Computed values

Compound & Symmetry & Method & Result \\
\hline
SnZnLa2O6 & P21/c, monoclinic & HSE06 & volume of the conventional unit cell 262.2 Å³; number of atoms in the cell 20; volume per atom 13.11 Å³ \\
AlHf8 & I4/mmm, tetragonal & PET-OMat-S (machine-learned potential) & volume of the conventional unit cell (Z = 2) 389.5 Å³ \\
altaite (PbTe) & - & r²SCAN & volume of the conventional unit cell (8 atoms) 279.0 Å³; volume per atom 34.87 Å³ \\
AgLiI2 & I41/amd, tetragonal & r²SCAN & volume of the conventional unit cell 451.8 Å³; number of atoms in the cell 16; volume per atom 28.24 Å³ \\
Cr3Zr6Hf4Ge & P63/mmc, hexagonal & PBE & volume of the conventional unit cell (Z = 2) 566.4 Å³ \\
Na2O2 & Pa-3, cubic & r²SCAN+rVV10 & volume of the conventional unit cell (16 atoms) 212.0 Å³ \\
Ni3Sn4 & C2/m & PBEsol & volume of the conventional unit cell (14 atoms) 244.5 Å³; volume per atom 17.46 Å³ \\
ordered Ge0.25Si0.75O2 & Cmmm, orthorhombic & PET-MAD-S 1.6 (machine-learned potential) & volume of the conventional unit cell 195.9 Å³; number of atoms in the cell 24 \\